crystal & symmetry & functional & remark & ratio of electrical conductivity to relaxation time along the highest-conductivity axis at 300 K without doping [×10¹⁸ per Ω m s] & ratio of electrical conductivity to relaxation time along the highest-conductivity axis at 600 K without doping [×10¹⁸ per Ω m s] & ratio of electrical conductivity to relaxation time along the highest-conductivity axis at 900 K without doping [×10¹⁸ per Ω m s] & undoped electrical conductivity over relaxation time along the second principal axis at 300 K [×10¹⁸ per Ω m s] & undoped electrical conductivity over relaxation time along the second principal axis at 600 K [×10¹⁸ per Ω m s] & undoped electrical conductivity over relaxation time along the second principal axis at 900 K [×10¹⁸ per Ω m s] \\
\hline
SnTeSe4 & C2/m & r²SCAN + SOC & The undoped crystal's own electrons and holes change the coefficient by 10 μV/K or more up to 10¹⁸ per cm³ at 300 K, up to 10¹⁹ at 600 K and up to 10²⁰ at 900 K, and the second set's often at heavier doping and lower temperature too. Those values, of which some even have their sign reversed, hang on the gap, and on giving electrons and holes the same relaxation time. r2SCAN usually makes a gap too narrow. HSE06 gives these bands a gap of 0.47 eV & 0.038 & 0.98 & 3.9 & 0.036 & 0.89 & 3.6 \\
Ag2GeTe3 & Cc & r²SCAN + SOC & The undoped crystal's own electrons and holes change the coefficient by 10 μV/K or more up to 10¹⁹ per cm³ at 300 K, up to 10¹⁹ at 600 K and up to 10²⁰ at 900 K, and the second set's often at heavier doping and lower temperature too. Those values, of which some even have their sign reversed, hang on the gap, and on giving electrons and holes the same relaxation time. r2SCAN usually makes a gap too narrow. HSE06 gives these bands a gap of 0.27 eV & 0.38 & 1.6 & 4.1 & 0.17 & 0.88 & 2.4 \\